At the r2SCAN meta-GGA level, hexagonal SrPtSb (space group P-6m2, No. 187) shows an a of 4.531 angstrom and a lattice parameter c of 4.540 angstrom. In experiments on it, a = 4.504, c = 4.507 Å (ordered AlB2 type).